PBEsol+D3 run on Cs₂BaSrCl₆ (P4/m) (remark: doubtful: the cell and its end members may not have kept one structure) finished: E_mix (ref. CsSrCl₃ and CsBaCl₃, both P4/mbm) = 4.211 meV atom⁻¹